Q: What does r2SCAN meta-GGA give for the (101) Ni1 Se3 U1 surface (space group Pnma, orthorhombic) (outermost layer 2 Se, subsurface U)?
A: The outer atoms move out from slab middle (Se) is 0.03 Å.

Q: What does r2SCAN meta-GGA give for the (101̄0) D019 Fe₃Ge surface (space group P6₃/mmc, hexagonal) (outermost layer FeGe, subsurface 2 Fe)?
A: The outer atoms move out from slab middle (Fe) is -0.17 Å and the outer atoms move out from slab middle (Ge) is 0.03 Å.

Task: estimate the r2SCAN meta-GGA result for the (110) CsCl-type LaZn surface (space group Pm3̄m, cubic) (outermost layer LaZn, subsurface LaZn).
Answer: outer atoms move out from slab middle (La) 0.04 Å and outer atoms move out from slab middle (Zn) -0.27 Å

Q: What does r2SCAN meta-GGA give for the (110) surface of Zr2Ni2Sn (space group P4/mbm) (ending in half a plane of Sn over Zr)?
A: The outer atoms move out from slab middle (Sn) is -0.05 Å.

Task: estimate the r2SCAN meta-GGA result for the (112̄1) As2 Ca1 Mn2 surface (space group P3̄m1, trigonal) (outermost layer Mn, subsurface As).
Answer: outer atoms move out from slab middle (Mn) -1.09 Å

Task: estimate the r2SCAN meta-GGA result for the (110) L21 Ni₂TaGa surface (outermost layer Ni₂TaGa, subsurface Ni₂TaGa).
Answer: outer atoms move out from slab middle (Ni) -0.13 Å, outer atoms move out from slab middle (Ta) 0.03 Å and outer atoms move out from slab middle (Ga) 0.01 Å

Q: What does r²SCAN+rVV10 give for the (210) LaIrSi-type BaPtAs surface (outermost layer Pt, subsurface Pt and BaAs)?
A: The outer atoms move out from slab middle (Pt) is -0.81 Å.